DFT results

## CdHgTe2 (R3m)
r2SCAN results
magnetic moment per atom: 0.00 μB/atom

## CuPdCo (P4/nmm)
r2SCAN results
ε″ (interband, 0.5 eV): 58
ε″ (interband, 0.75 eV): 49
ε″ (interband, 1 eV): 45
ε″ (interband, 1.25 eV): 41
ε″ (interband, 1.5 eV): 31
ε″ (interband, 2 eV): 16

## SnPd7Si2 (I4/mmm)
r2SCAN results
Pd 4d partial density of states at the Fermi level per eV per Pd atom: 0.18
Sn 5s partial density of states at the Fermi level per eV per Sn atom: 0.059
Sn 5p partial density of states at the Fermi level per eV per Sn atom: 0.43
Si 3p partial density of states at the Fermi level per eV per Si atom: 0.33

## ScAgSrSe3 (P2_1/m)
r2SCAN results
nearest-neighbour bond length d(Ag–Se): 2.60 Å
nearest-neighbour bond length d(Sc–Se): 2.73 Å
nearest-neighbour bond length d(Sr–Se): 3.11 Å

## SbO(PO4) (C2/c), holes
HSE06 + SOC results
thermopower at 300 K for a doping level of 1e+18 cm⁻³: 714 μV K⁻¹
thermopower at 300 K for a doping level of 1e+19 cm⁻³: 516 μV K⁻¹
thermopower at 300 K for a doping level of 1e+20 cm⁻³: 323 μV K⁻¹
thermopower at 300 K for a doping level of 1e+21 cm⁻³: 150 μV K⁻¹

## Sc6As3P2Se (C2/m)
r2SCAN results
colour parameter L*: 69
redness (a*): -1
b* coordinate in CIELAB colour space: 2
metric chroma C*_ab: 2

## NbAmSr2O6 (P2_1/c)
HSE06 results
calculated direct gap E_g^dir: 2.76 eV

## Zr2TiSe3S3 (P1), same cell size and shape as HfZr2Se3S3
r2SCAN+D3(BJ) results
frequency of the lowest Γ-point optical mode (negative values denote imaginary frequencies): 60.88 cm^-1

## CoRuHf3Si4 (Cm)
PBEsol results
E_f: -0.81 eV atom⁻¹

## C5H9N2O8Tm (C2221)
r2SCAN+rVV10 results
density-of-states mass of conduction electrons: 7.8 m_0
CB effective density of states at 300 K: 5.5e+20 per cm³
energy difference between the first and second conduction bands: 0.01 eV
m_h: 5.5 m_0
valence-band density-of-states effective mass: 6.5 m_0
effective density of states at the valence band edge at 300 K: 4.2e+20 per cm³

## CaAg2RuF8 (P2/m)
r2SCAN results
remark: has imaginary modes; without LO-TO splitting
maximum zone-center phonon frequency (no LO-TO splitting): 581 cm^-1

## CaAgF6 (P-1)
r2SCAN results
elastic stiffness constant C11: 81.6 GPa
elastic stiffness constant C12: 26.8 GPa
elastic stiffness constant C13: 22.0 GPa
elastic stiffness constant C22: 72.7 GPa
elastic stiffness constant C23: 48.3 GPa
elastic stiffness constant C33: 69.7 GPa

## Cr8O21 (P-1)
r2SCAN+U results
mean net atomic charge of Cr from Bader analysis: 2.16 e
mean net atomic charge of O from Bader analysis: -0.82 e

## KBi3O4Cl2 (Amm2)
r2SCAN shifted to the HSE06 gap + SOC results
refractive index n along [100] at λ = 589 nm: 2.31
index of refraction for b-polarized light (589 nm): 2.31
refractive index n in the crystallographic c direction at λ = 589 nm: 2.11

## Cd4MgS5 (I-4), Li incorporated on the Mg sublattice
HSE06 results
transition level ε(+/−) measured from the VBM: 0.58 eV
transition level ε(+/−) measured down from the CBM: 2.00 eV

## Zr3O (R-3c)
BEEF-vdW results
density of states within about 0.4 eV of the Fermi energy: 0.621 states/eV per atom

## Pt2Y3Ge3 (Cmcm)
r2SCAN results
volume: 20.4 Å³/atom

## Al4Zn4Ag3 (P-1)
r2SCAN results
E_f: 0.03 eV atom⁻¹

## RuCr2C (R3m)
r2SCAN results
remark: metallic, and in good metals electrons carry most of the heat
B/G: 1.61
longitudinal acoustic velocity: 7.00 km/s
shear-wave speed c_s: 4.08 km/s
Debye sound velocity v_D: 4.53 km/s
Θ_D: 611 K
minimum lattice contribution to the thermal conductivity: 1.7 W/m·K

## GaZr2P (P2_1/m)
r2SCAN results
avg. Im ε_inter for λ from 800 to 2500 nm: 36

## Sb2S2Te, atomically thin sheet, parallel bilayer, S-on-Sb stacking
rev-vdW-DF2 results
CBM depth below vacuum: 5.10 eV

## Zn4CdSeTe4 (R3m), -1.2% isotropic strain within the (10-10) plane
PBEsol results
E(ε) − E(0): 2.243 meV per atom
average of the two in-plane principal stresses (tension taken as positive): -1.081 GPa

## Al3V12C8 (P6_3/mcm)
r2SCAN results
crystallographic density D_x: 5.28 g/cm3
energy relative to competing phases: -12 meV per atom
crystal binding energy relative to isolated atoms: 6.19 eV atom⁻¹
total density of states (TDOS) at E_F: 0.45 per eV per atom

## LiCAF (LiCAF)
rVV10 results
rigidity modulus μ of the isotropic aggregate: 37.6 GPa
aggregate Young's modulus: 96.2 GPa
Poisson's ratio (polycrystalline average): 0.279
elastic stiffness constant C11: 121 GPa
elastic stiffness constant C12: 44.8 GPa
elastic stiffness constant C13: 53.9 GPa
measured: Young's modulus = 96 GPa